At the HSE06 hybrid DFT level, tetragonal NbPt₃ in I4/mmm shows a cell volume V (8 atoms) of 123.7 Å³.

At the r2SCAN meta-GGA level, orthorhombic AgKO₂ in Pmmm shows a unit cell volume (Z = 1) of 62.67 Å³.

According to SevenNet-0+D3(BJ) (machine-learned potential), monoclinic Ga₂In₂SSe₂Te in Cm has a unit cell volume (16 atoms) of 437.5 Å³.

According to r2SCAN+U, tetragonal LaO₆V₃ in P4₂ has a unit cell volume of 445.2 Å³ and a number of atoms in the cell of 40.

At the MACE-MPA-0 (machine-learned potential) level, rhombohedral Fe₄Hf₃In in R3̄m shows a unit cell volume (hexagonal axes) of 370.0 Å³, a number of formula units Z of 3 and a volume per atom of 15.42 Å³.

At the PET-OMat-S+D3(BJ) (machine-learned potential) level, monoclinic CdHgSe₂ in Cm shows a volume of the unit cell of 465.9 Å³ and a number of formula units Z of 4.

At the r2SCAN meta-GGA level, tetragonal BaO₆PbTi₂ in P4mm shows a conventional cell volume of 126.7 Å³, a number of atoms in the cell of 10 and a volume per atom of 12.67 Å³.

At the DFT (PBEsol) level, In3AlSb2As2 in Amm2 shows a cell volume V of 479.5 Å³, a number of formula units Z of 2 and a volume per atom of 29.97 Å³.

According to r2SCAN+rVV10, monoclinic K₂(HF)₃(HF₂)F·H₂O in C2/m has a conventional cell volume of 717.0 Å³, a number of formula units Z of 4 and a volume per atom of 11.95 Å³.

According to DFT (PBE), C15 Pt₂Sr has a cell volume V (Z = 8) of 489.7 Å³ and a volume per atom of 20.40 Å³.

At the SevenNet-0 (machine-learned potential) level, tetragonal CaCoSb₂ in P4/nmm shows a cell volume (8 atoms) of 187.6 Å³.

According to r2SCAN meta-GGA, Ba2SnGeO6 in P21/c has a conventional cell volume (40 atoms) of 643.6 Å³.

At the r2SCAN+rVV10 level, monoclinic CFO₃Tl₃ in P2₁ shows a volume of the unit cell (Z = 2) of 276.8 Å³ and a volume per atom of 17.30 Å³.

According to EAM (force field), FeSi-type AlPt has a volume of the unit cell of 122.5 Å³ and a number of atoms in the cell of 8.

According to bond-order (force field), SC16 GaAs in Pa-3 has a volume of the unit cell (Z = 8) of 330.6 Å³.

At the r2SCAN meta-GGA level, tetragonal Ca₂InO₆Ta in I4/m shows a unit cell volume (Z = 2) of 255.5 Å³.

According to DFT (PBE), orthorhombic BBa₂InSe₅ in Pmc2₁ has a unit cell volume (Z = 2) of 554.4 Å³.

At the r2SCAN meta-GGA level, Nb2W2CN2 in Imm2 shows a unit cell volume (14 atoms) of 162.1 Å³ and a volume per atom of 11.58 Å³.

At the DFT (PBE) level, hexagonal Bi₃La₅ in P6₃/mcm shows a volume of the conventional unit cell of 553.8 Å³ and a number of atoms in the cell of 16.

According to r2SCAN0, tetragonal lanthanum tetraboride (LaB₄) in P4/mbm has a cell volume V of 222.8 Å³ and a number of formula units Z of 4.

At the r2SCAN meta-GGA level, CaPdAlGe in R3m shows a cell volume (hexagonal axes, 12 atoms) of 250.3 Å³.

At the r2SCAN meta-GGA level, trigonal C₅Si₄Sn in P3m1 shows a unit cell volume of 114.1 Å³, a number of formula units Z of 1 and a volume per atom of 11.41 Å³.

At the DFT (PBEsol) level, V5Si in Cmmm shows a unit cell volume (Z = 2) of 153.1 Å³.

At the TPSS level, GaP in P63/mmc shows a volume of the unit cell of 68.45 Å³ and a number of formula units Z of 2.